crystal & symmetry & functional & L* & CIE 1976 a* coordinate & b* value & chroma C* \\
\hline
TaPtTe5 & Cmcm & r²SCAN+rVV10 & 71 & -1 & 3 & 3 \\